According to HSE, LiBi2Cl7 (No. 2) has a theoretical least direct gap of 4.46 eV, a theoretical band gap with spin-orbit coupling of 3.30 eV and a theoretical least direct gap with spin-orbit coupling of 3.51 eV. At the r²SCAN level, LaCo2Sb2 (No. 129) shows a states at the Fermi level per eV per atom of its element (La 5d) of 0.59, a states at the Fermi level per eV per atom of its element (La 4f) of 0.11, a states at the Fermi level per eV per atom of its element (Co 3d) of 0.79, a states at the Fermi level per eV per atom of its element (Sb 5s) of 0.023 and a states at the Fermi level per eV per atom of its element (Sb 5p) of 0.25. According to HSE, a (010) slab of Sb2S3 (No. 2) (top layer S, then S and Sb, from the bulk band edges) has a surface ionization energy of 6.62 eV. According to r²SCAN+rVV10, Hg3Ga2I2 (No. 10) has a mean interband ε2 from 800 to 2500 nm of 7.4.